Simulation summary

| compound | symmetry | case | method | remark | result |
|---|---|---|---|---|---|
| amorphous Si₈As₄₈Te₁₈Se₂₆ (at.%) | - | - | r²SCAN+rVV10 | a learned potential made the glass | isochoric specific heat capacity from harmonic phonons at 100 K 0.208 J/g·K; isochoric specific heat capacity from harmonic phonons at 150 K 0.248 J/g·K; isochoric specific heat capacity from harmonic phonons at 200 K 0.269 J/g·K; isochoric specific heat capacity from harmonic phonons at 250 K 0.280 J/g·K; isochoric specific heat capacity from harmonic phonons at room temperature 0.287 J/g·K; isochoric specific heat capacity from harmonic phonons at 400 K 0.295 J/g·K |
| ZnNi₂Mo | P4/mmm | - | r2SCAN | metallic, and in good metals electrons carry most of the heat | Pugh's ratio B/G 2.11; longitudinal sound velocity 6.00 km/s; shear wave velocity 3.23 km/s; Debye-averaged speed of sound 3.61 km/s; TD 466 K; minimum phonon thermal conductivity 1.3 W/(m·K) |
| WLu₂O₆ | P2/c | - | r2SCAN | - | compression modulus 180 GPa |
| InMnRh₂ | P4/mmm | - | r2SCAN | - | magnetisation μ0M 0.90 T; degree of spin polarisation at the Fermi energy 16 % |
| Pd₂Ba₃P₂ | Immm | - | r²SCAN+rVV10 | - | stiffness coefficient c44 18.7 GPa; stiffness coefficient c55 12.8 GPa; stiffness coefficient c66 17.7 GPa |
| WRb₂O₂F₄ | C2/m | - | r2SCAN | has imaginary modes; without LO-TO splitting | highest optical phonon frequency at Γ 872 cm-1 |
| silver antimony diselenide | Pnma | - | PBEsol | - | calculated lowest direct band-gap energy E_dir 0.897 eV |
| SrSnS2 | R-3m | - | r²SCAN+rVV10 | - | magnetic moment per atom 0.00 μB/atom |
| junction between AlAsP (56.25% P) and GaAsP (43.75% P), coherently strained to (001)-oriented GaAs₀.₉₃₇₅Sb₀.₀₆₂₅ | - | - | HSE06 + spin-orbit coupling | - | conduction band offset of the second layer with respect to the first layer 0.375 eV; valence band offset of the first layer with respect to the second layer -0.636 eV; calculated Eg(first layer) 1.85 eV; calculated Eg(second layer) 1.59 eV |
| Ag₂BaSiS₃Se | P1 | - | HISS | doubtful | min. optical phonon freq. at Γ (imag. as negative) 27.49 cm-1 |
| Li₃P₁₁ | R3 | - | r²SCAN+rVV10 | - | G-modulus 6 GPa; Young modulus 15 GPa |
| Cs2MnH6 | P63mc | - | r2SCAN | - | electron effective mass 11.00 m0 |
| CSbO₃ | R3̄m | - | LDA | - | min. optical phonon freq. at Γ (imag. as negative) -108.0 cm-1 |
| ZrMnO₃ | R3̄ | - | r²SCAN+U | - | magnetic moment per atom 0.00 μB/atom |
| jadeite (NaAlSi2O6) | C2/c | - | r2SCAN | - | vib. free energy (50 K) 94 meV atom⁻¹; vib. free energy (100 K) 93 meV atom⁻¹; vib. free energy (200 K) 88 meV atom⁻¹; vib. free energy (298 K) 78 meV atom⁻¹; vib. free energy (600 K) 14 meV atom⁻¹; vib. free energy (1000 K) -122 meV atom⁻¹ |
| IrKCl₂F₄ | P4₂/mcm | - | r2SCAN | - | electron effective mass 11.00 m0 |
| TiBC | P6₃/mmc | - | r²SCAN+D3(BJ)-ATM | - | volume per atom 8.0 Å³/atom |
| RbCu4S3 | P4/mmm | on the lattice of KCu4S3 | HISS | doubtful: the average over energy may be far from the value at the Fermi level itself, and can even change the other way | density of states within about 0.2 eV of the Fermi energy 0.333 states/eV per atom |
| CmBS3 | Pna21 | - | r2SCAN | - | volume per atom 19.9 Å³/atom |
| Sr₄PBiO | I4mm | - | r2SCAN | - | min. optical phonon freq. at Γ (imag. as negative) 57.67 cm-1; mean clamped-ion dielectric constant 7.167; long-wavelength refractive index n∞ averaged over polarisation directions 2.677 |
| HfOs₂Si | Fm3̄m | - | r²SCAN+rVV10 | - | calculated smallest direct gap 0.90 eV |
| C₁₇H₁₅ClO₂ | P2₁ | - | r²SCAN+rVV10 | - | energy separation between the two highest valence bands 0.00 eV |
| β-KBiS₂(112̄0) covered by trigonal Co₂AlSi₂(0001) | - | - | r²SCAN+rVV10 | this method failed a lab check: work of separation | interface separation energy 0.95 J m⁻² |
| WSc₂C₂ | C2/c | - | r2SCAN | - | CIE L* 67; CIE a* 8; b* (CIELAB color) 2; C* (CIELAB color) 8 |